Simulation summary

PBEsol run on (1 0 1) tetragonal intermetallic FeCo5 surface (space group P4/mmm, tetragonal), 14.3 Å thick film finished: density of states within about 0.2 eV of the Fermi level = 1.052 states/eV per atom, spin polarisation near the Fermi level = -65.90 %, largest spin moment on one atom = 2.692 μB
LDA run on trigonal TiW2SiC4 (space group P3m1, trigonal), +2% equibiaxial strain in (0001), other strain components zero finished: density of states within about 0.2 eV of the Fermi level = 0.500 states/eV per atom
HSE03+SOC run on (0 1 0) orthorhombic intermetallic TiPt2 surface (space group Immm, orthorhombic), 9.4 Å thick film finished: density of states within about 0.2 eV of the Fermi level = 0.763 states/eV per atom
r2SCAN run on orthorhombic intermetallic Ti2Cu3 (space group Cmcm, orthorhombic), shear strain of +1.5% between the [001] and [100] directions finished: density of states within about 0.2 eV of the Fermi level = 0.519 states/eV per atom, spin polarisation near the Fermi level = 17.50 %, largest spin moment on one atom = 0.578 μB, energy relative to the unstrained cell = 0.585 meV/atom, shear stress = 0.921 GPa